Calculated properties

PdCoSi2 (Pmc21) / PET-OMat-S (machine-learned potential) / volume of the conventional unit cell: 106.3 Å³ / number of atoms in the cell: 8
Mg₃HgN₂O (P4/mmm, #123) / TM / conventional cell volume: 82.34 Å³ / number of formula units Z: 1
Sc₂N (R3̄m, #166) / SevenNet-0 (machine-learned potential) / unit cell volume (hexagonal axes): 291.8 Å³ / number of formula units Z: 6 / volume per atom: 16.21 Å³
TiTaPtZn (P4mm, #99) / GGA-PBEsol / cell volume: 62.43 Å³ / number of formula units Z: 1
V₃C₂ (R3̄c, #167) / DFT-LDA / unit-cell volume (hexagonal axes, 30 atoms): 295.6 Å³
PaNiTl (F4̄3m, #216) / r2SCAN meta-GGA / volume of the conventional unit cell: 264.0 Å³ / number of atoms in the cell: 12
La2AgAu (Fm-3m) / GGA-PBE / volume of the unit cell: 440.6 Å³ / number of atoms in the cell: 16 / volume per atom: 27.54 Å³
Sc₃As₂ (R3̄m, #166) / HSE06 hybrid DFT / cell volume (hexagonal axes): 341.3 Å³ / number of atoms in the cell: 15